[r2SCAN+rVV10] TcBr4 (space group P2/m): magnetic moment per formula unit = 0.00 μB
[r2SCAN+rVV10] Ba2SnOS3 (space group P2_1/m, #11): net magnetic moment = 0.00 μB per formula unit
[r2SCAN+rVV10] NaC6 (space group P63/mmc): total magnetic moment = 0.00 μB/formula unit
[r2SCAN+rVV10] Li7AuN2 (space group Cmmm): net magnetic moment = 0.00 μB per formula unit
[r²SCAN] ZnAlAsS (space group Pmn2_1, #31): magnetic moment = 0.00 μB per formula unit
[HSE06+D3] Ba2CuMgO2TeF (space group P4/nmm, #129): net magnetic moment = 0.00 μB/formula unit
[r²SCAN] Hf3Mo3SiSb2 (space group P-62m, #189): total magnetic moment = 0.00 μB per formula unit
[r2SCAN+D4] antimony pentafluoride (SbF5) (space group C2/m, #12): net magnetic moment = 0.00 μB/formula unit